DFT results

InNbO3 [R-3] | HSE06 + SOC | undoped electrical conductivity over relaxation time along the a axis at 900 K: 0.0011 ×10¹⁸ per Ω m s | c-axis electrical conductivity per relaxation time σ/τ of the undoped material at 900 K: 0.00077 ×10¹⁸ per Ω m s
orthorhombic BaAgAuSe2 [#67] | r2SCAN + SOC (remark: The undoped crystal's own electrons and holes change the coefficient by 10 μV/K or more up to 10¹⁸ per cm³ at 900 K, and the second set's often at heavier doping and lower temperature too. Those values hang on the gap, and on giving electrons and holes the same relaxation time. r2SCAN usually makes a gap too narrow. HSE06 gives these bands a gap of 1.26 eV) | ratio of electrical conductivity to relaxation time at 600 K without doping: 0.0013 ×10¹⁸ per Ω m s | ratio of electrical conductivity to relaxation time at 900 K without doping: 0.042 ×10¹⁸ per Ω m s
ZnGa3ON3 [P1] | r2SCAN + SOC | ratio of electrical conductivity to relaxation time at 900 K without doping: 0.00025 ×10¹⁸ per Ω m s
orthorhombic Bi2Se3 | HSE06 + SOC | ratio of electrical conductivity to relaxation time at 600 K without doping: 0.00071 ×10¹⁸ per Ω m s | ratio of electrical conductivity to relaxation time at 900 K without doping: 0.027 ×10¹⁸ per Ω m s
wurtzite CuI | r2SCAN + SOC | ratio of electrical conductivity to relaxation time at 900 K without doping: 0.00018 ×10¹⁸ per Ω m s
BaSe3 [P-421m] | HSE06 + SOC | ratio of electrical conductivity to relaxation time at 900 K without doping: 0.00010 ×10¹⁸ per Ω m s
monoclinic ordered SnSe0.2S0.8 [#12] | r2SCAN + SOC (remark: The undoped crystal's own electrons and holes change the coefficient by 10 μV/K or more up to 10¹⁹ per cm³ at 300 K, up to 10²⁰ at 600 K and up to 10²⁰ at 900 K, and the second set's often at heavier doping and lower temperature too. Those values, of which some even have their sign reversed, hang on the gap, and on giving electrons and holes the same relaxation time. r2SCAN usually makes a gap too narrow. HSE06 gives these bands a gap of 0.13 eV) | undoped electrical conductivity over relaxation time along the best-conducting direction at 300 K: 0.68 ×10¹⁸ per Ω m s | undoped electrical conductivity over relaxation time along the best-conducting direction at 600 K: 5.9 ×10¹⁸ per Ω m s | undoped electrical conductivity over relaxation time along the best-conducting direction at 900 K: 14 ×10¹⁸ per Ω m s | σ2/τ (undoped, 300 K): 0.66 ×10¹⁸ per Ω m s | σ2/τ (undoped, 600 K): 5.8 ×10¹⁸ per Ω m s | σ2/τ (undoped, 900 K): 14 ×10¹⁸ per Ω m s
monoclinic Sn3Se2S2 [#12] | r2SCAN + SOC (remark: The undoped crystal's own electrons and holes change the coefficient by 10 μV/K or more up to 10¹⁸ per cm³ at 600 K and up to 10¹⁹ at 900 K, and the second set's often at heavier doping and lower temperature too. Those values, of which some even have their sign reversed, hang on the gap, and on giving electrons and holes the same relaxation time. r2SCAN usually makes a gap too narrow. HSE06 gives these bands a gap of 0.94 eV) | undoped electrical conductivity over relaxation time along the best-conducting direction at 300 K: 2.5e-05 ×10¹⁸ per Ω m s | undoped electrical conductivity over relaxation time along the best-conducting direction at 600 K: 0.023 ×10¹⁸ per Ω m s | undoped electrical conductivity over relaxation time along the best-conducting direction at 900 K: 0.29 ×10¹⁸ per Ω m s | σ2/τ (undoped, 300 K): 2.1e-05 ×10¹⁸ per Ω m s | σ2/τ (undoped, 600 K): 0.019 ×10¹⁸ per Ω m s | σ2/τ (undoped, 900 K): 0.22 ×10¹⁸ per Ω m s
monoclinic Cu2ZnSiTe2S2 [#5] | HSE06 + SOC | ratio of electrical conductivity to relaxation time at 900 K without doping: 0.00019 ×10¹⁸ per Ω m s
monoclinic Mg2HgSe3 [#9] | r2SCAN + SOC | undoped electrical conductivity over relaxation time along the best-conducting direction at 900 K: 0.00022 ×10¹⁸ per Ω m s | σ2/τ (undoped, 900 K): 0.00018 ×10¹⁸ per Ω m s | intrinsic conductivity per relaxation time σ/τ at 900 K along the least conductive axis: 0.00017 ×10¹⁸ per Ω m s
tetragonal RhIn3 [#136] | HSE06 + SOC | undoped electrical conductivity over relaxation time along the a axis at 300 K: 140 ×10¹⁸ per Ω m s | undoped electrical conductivity over relaxation time along the a axis at 600 K: 140 ×10¹⁸ per Ω m s | undoped electrical conductivity over relaxation time along the a axis at 900 K: 140 ×10¹⁸ per Ω m s | c-axis electrical conductivity per relaxation time σ/τ of the undoped material at 300 K: 190 ×10¹⁸ per Ω m s | c-axis electrical conductivity per relaxation time σ/τ of the undoped material at 600 K: 190 ×10¹⁸ per Ω m s | c-axis electrical conductivity per relaxation time σ/τ of the undoped material at 900 K: 180 ×10¹⁸ per Ω m s
monoclinic InGa2N3 [#9] | r2SCAN + SOC (remark: The undoped crystal's own electrons and holes change the coefficient by 10 μV/K or more up to 10¹⁸ per cm³ at 900 K, and the second set's often at heavier doping and lower temperature too. Those values hang on the gap, and on giving electrons and holes the same relaxation time. r2SCAN usually makes a gap too narrow. HSE06 gives these bands a gap of 1.92 eV) | undoped electrical conductivity over relaxation time along the best-conducting direction at 900 K: 0.0073 ×10¹⁸ per Ω m s | σ2/τ (undoped, 900 K): 0.0071 ×10¹⁸ per Ω m s | intrinsic conductivity per relaxation time σ/τ at 900 K along the least conductive axis: 0.0070 ×10¹⁸ per Ω m s
GaAl3Sb4 [P-43m] | r2SCAN + SOC (remark: The undoped crystal's own electrons and holes change the coefficient by 10 μV/K or more up to 10¹⁸ per cm³ at 900 K, and the second set's often at heavier doping and lower temperature too. Those values hang on the gap, and on giving electrons and holes the same relaxation time. r2SCAN usually makes a gap too narrow. HSE06 gives these bands a gap of 0.90 eV) | ratio of electrical conductivity to relaxation time at 300 K without doping: 1.2e-05 ×10¹⁸ per Ω m s | ratio of electrical conductivity to relaxation time at 600 K without doping: 0.0098 ×10¹⁸ per Ω m s | ratio of electrical conductivity to relaxation time at 900 K without doping: 0.12 ×10¹⁸ per Ω m s
Nb2FePdSn2 [I-42d] | HSE06 + SOC | ratio of electrical conductivity to relaxation time at 600 K without doping: 0.0042 ×10¹⁸ per Ω m s | ratio of electrical conductivity to relaxation time at 900 K without doping: 0.10 ×10¹⁸ per Ω m s
orthorhombic BeSnAsP [#24] | HSE06 + SOC | undoped electrical conductivity over relaxation time along the a axis at 900 K: 0.0021 ×10¹⁸ per Ω m s | ratio of b-axis electrical conductivity to relaxation time at 900 K without doping: 0.0021 ×10¹⁸ per Ω m s | c-axis electrical conductivity per relaxation time σ/τ of the undoped material at 900 K: 0.00099 ×10¹⁸ per Ω m s
monoclinic In6Se7 [#11] | r2SCAN + SOC (remark: The undoped crystal's own electrons and holes change the coefficient by 10 μV/K or more up to 10¹⁹ per cm³ at 300 K, up to 10¹⁹ at 600 K and up to 10²⁰ at 900 K, and the second set's often at heavier doping and lower temperature too. Those values, of which some even have their sign reversed, hang on the gap, and on giving electrons and holes the same relaxation time. r2SCAN usually makes a gap too narrow. HSE06 gives these bands a gap of 0.30 eV) | undoped electrical conductivity over relaxation time along the best-conducting direction at 300 K: 0.28 ×10¹⁸ per Ω m s | undoped electrical conductivity over relaxation time along the best-conducting direction at 600 K: 1.3 ×10¹⁸ per Ω m s | undoped electrical conductivity over relaxation time along the best-conducting direction at 900 K: 3.1 ×10¹⁸ per Ω m s | σ2/τ (undoped, 300 K): 0.25 ×10¹⁸ per Ω m s | σ2/τ (undoped, 600 K): 1.3 ×10¹⁸ per Ω m s | σ2/τ (undoped, 900 K): 2.8 ×10¹⁸ per Ω m s